## InLaBa2S5 (space group Cmc21)
r2SCAN results
remark: signs depend on the cell's orientation
second harmonic generation (SHG) coefficient d31: -10.1 pm/V
second harmonic generation (SHG) coefficient d33: 2.73 pm/V
second harmonic generation (SHG) coefficient d32: 2.26 pm/V